crystal & symmetry & functional & remark & result \\
\hline
TiS$_3$ & P2$_1$/m, monoclinic & r2SCAN+D4 & - & exfoliation energy 18.3 meV/Å^2; exfoliation energy per unit area without the van der Waals term 5.53 meV/Å^2 \\
NdTe$_2$Se & Cmcm, orthorhombic & r2SCAN+rVV10 & 4f levels left out & exfoliation energy 23.9 meV/Å^2; energy of exfoliation 55 meV/atom; monolayer DOS at E$_F$ 0.16 per eV per atom; single-layer work function Φ 4.87 eV; geometric thickness of one layer (without vdW radii) 8.96 Å \\
BiHgO$_2$Cl & P2$_1$/m, monoclinic & r2SCAN+rVV10 & - & exfoliation energy 42.0 meV/Å^2; energy of exfoliation 134 meV/atom; rigid-layer exfoliation energy 55.9 meV/Å^2; ionization potential of the 2D sheet 6.74 eV \\
MnGe2Te4 & R-3m & r2SCAN+rVV10 & - & exfoliation energy 21.27 meV/Å^2 \\
As2Se3 & R-3m & r2SCAN+D4 & - & exfoliation energy 17.5 meV/Å^2; exfoliation energy per unit area without the van der Waals term 5.07 meV/Å^2 \\